| Formula | Symmetry | Case | Functional | Remark | Result |
|---|---|---|---|---|---|
| intermetallic RhIrPt₂ | R3m | - | r2SCAN meta-GGA | - | mean interband ε″ (800–2500 nm) 88 |
| calcium aluminum gallium oxide (Ca₂AlGaO₅) | P1 | - | r2SCAN meta-GGA | doubtful | orientationally averaged effective hole mass (harmonic average) 1.318 m_0 |
| tantalum selenide (TaSe₂) | - | sheet | HSEsol | - | electron work function 4.77 eV |
| intermetallic Mn₂WAl | Fm-3m | - | r2SCAN meta-GGA | - | atomic volume 14.3 Å^3/atom |
| SnSiGe2 | P3m1 | +4.5% uniaxial strain along [1-100] | PET-OMat-S (machine-learned potential) | - | lowest optical-branch frequency at the BZ center (negative for an imaginary mode) 31.79 cm^-1 |
| intermetallic Sr₂Bi | I4/mmm | - | r²SCAN + SOC | The undoped crystal's own electrons and holes change the coefficient by 10 μV/K or more up to 10²⁰ per cm³ at 300 K, up to 10²¹ at 600 K and up to 10²¹ at 900 K, and the second set's often at heavier doping and lower temperature too. Those values, of which some even have their sign reversed, hang on the overlap, and on giving electrons and holes the same relaxation time. r2SCAN can close a real gap. HSE06 gives these bands no gap | Seebeck coefficient α at 600 K without doping 2 uV/K; Seebeck coefficient α at 900 K without doping -12 uV/K |
| intermetallic La₂Ga₃Al₅ | P-4m2 | - | r2SCAN meta-GGA | - | density of electronic states at εF 0.48 per eV per atom |
| glassy GeAsSeS (atomic ratio Ge:As:Se:S = 32:13:45:10) | - | - | r²SCAN with HSE06's shift | a learned potential made the glass; this method failed a lab check: Tauc gap, between like materials | calculated Tauc gap 1.41 eV |
| strontium magnesium arsenide (SrMg₂As₂) | P-3m1 | - | r²SCAN+rVV10 | - | phonon free energy Fph(50 K) 33 meV/atom; phonon free energy Fph(100 K) 29 meV/atom; phonon free energy Fph(200 K) 12 meV/atom; phonon free energy Fph(298 K) -16 meV/atom; phonon free energy Fph(600 K) -145 meV/atom; phonon free energy Fph(1000 K) -376 meV/atom |
| LaYPt2 | Amm2 | - | r2SCAN meta-GGA | - | Pt 5d orbital occupancy per atom 9.0; EF-referenced center of mass of the occupied Pt 5d partial DOS -3.39 eV |
| Zr2RuB6 | Pbam | - | r2SCAN meta-GGA | - | enthalpy of formation -0.80 eV atom⁻¹ |
| ZnInAlS4 | I-4 | - | r2SCAN meta-GGA | signs depend on the cell's orientation | electro-optic coefficient r41 -2.82 pm/V; electro-optic coefficient r63 -2.34 pm/V; electro-optic coefficient r51 -0.47 pm/V; electro-optic coefficient r13 -0.43 pm/V |
| MnCu2Zn6 | C2/m | (001) surface, 11.3 Å film | PBEsol+DMFT | not the ground state | long-time d-shell moment in the paramagnet (maximum over sites) 3.002 Bohr magnetons; largest instantaneous d-electron local moment 3.217 Bohr magnetons |
| RbUO3Cl | P21/m | (001) surface, ending in Cl over RbO | r2SCAN meta-GGA | - | average surface stress (fxx + fyy)/2 (positive in tension) 0.4 N/m |
| glassy B–Si–Zn–Al–O (12.3 at.% B, 11.9 at.% Si, 10.7 at.% Zn, 4.8 at.% Al and 60.2 at.% O) | - | - | r²SCAN with HSE06's shift | a learned potential made the glass | calculated Tauc gap 4.95 eV; RI at 633 nm 1.596 |
| platinum silicide (Pt₄Si) | P4/nmm | - | PBEsol + SOC | - | room-temperature resistivity 12.0 micro-ohm cm |